Simulation summary

| Compound | Symmetry | Theory | Remark | Result |
|---|---|---|---|---|
| In₂AlP₃ | Imm2, orthorhombic | r2SCAN | - | unit cell volume (12 atoms) 286.1 Å³ |
| TeSe₂ | R3̄m, rhombohedral | vdW-DF-C09 | - | unit cell volume (hexagonal axes) 248.8 Å³; number of formula units Z 3 |
| V₃B₄ | Immm, orthorhombic | PBEsol | - | unit cell volume (Z = 2) 116.7 Å³ |
| HfNb₅C₄ | C2/m, monoclinic | r2SCAN | - | unit cell volume (20 atoms) 267.2 Å³ |
| Ba₂Ca₃Rh₂ | C2/m, monoclinic | r2SCAN | - | unit cell volume 457.9 Å³; number of formula units Z 2 |
| Zn3Ru | P63/mmc | r2SCAN | - | unit cell volume (8 atoms) 107.3 Å³; volume per atom 13.41 Å³ |
| BiCuOSe (bismuth copper oxyselenide) | P4/nmm, tetragonal | PBE0 | - | unit cell volume 138.1 Å³; number of formula units Z 2 |
| Ni₅Al₃ | P3m1, trigonal | HSE06 | doubtful | unit cell volume (Z = 1) 99.09 Å³ |
| Ti₃Zn₂O | P4₁32, cubic | r2SCAN | - | unit cell volume 315.6 Å³; number of formula units Z 4 |
| Cd4ZnSe5 | I-4m2 | AM05 | - | unit cell volume 551.1 Å³; number of formula units Z 2 |
| Mg₂AsPO₇ | Cm, monoclinic | r2SCAN | - | unit cell volume (22 atoms) 246.4 Å³ |
| SrLu₂O₄ (strontium lutetium oxide) | Cmcm, orthorhombic | r2SCAN | - | unit cell volume 394.2 Å³; number of atoms in the cell 28 |
| Ti4IrAg3 | P4/mmm | MACE-MPA-0 (machine-learned potential) | - | unit cell volume (8 atoms) 135.3 Å³ |
| NbMo3 | Immm | r2SCAN+SOC | - | unit cell volume 258.5 Å³; number of formula units Z 4; volume per atom 16.16 Å³ |
| Ba₃NbSn₂O₉ | P3̄m1, trigonal | SevenNet-0 (machine-learned potential) | - | unit cell volume (15 atoms) 224.7 Å³; volume per atom 14.98 Å³ |
| NaC₈ | R3m, rhombohedral | r2SCAN+rVV10 | - | unit cell volume (hexagonal axes, 27 atoms) 294.6 Å³ |